{"compound": "Pt4Rb3Tl4", "space_group": "I-43m", "method": "r2SCAN+rVV10", "total moment μ_tot [μB per formula unit]": 0.00}
{"compound": "Ca4CuO5", "space_group": "I4/m", "method": "LDA", "magnetic moment per formula unit [μB]": 0.00}
{"compound": "Gd3Ru", "space_group": "Pnma", "method": "r2SCAN", "remark": "the magnetic order is undecided", "magnetic moment [μB per formula unit]": 22.7}
{"compound": "B2HoOs3", "space_group": "P6/mmm", "method": "r2SCAN", "remark": "4f moments left out", "magnetic moment [μB per formula unit]": 0.00}